Calculated properties

We ran DFT-PBE on elemental tin (R-3, No. 148) and found that its cell volume V (hexagonal axes, 24 atoms) is 771.3 Å³.
We ran DFT-PBE on NiCr4P (P4/mcc, No. 124) and found that its volume of the unit cell is 138.0 Å³, its number of formula units Z is 2 and its volume per atom is 11.50 Å³.
When GaZnIr2 (Fm-3m, No. 225) is calculated with DFT-HSE06, the volume of the unit cell (16 atoms) is 218.9 Å³ and the volume per atom is 13.68 Å³.
When BaGaAlS4 (P4/nbm) is calculated with BLYP, the unit-cell volume (14 atoms) is 396.7 Å³.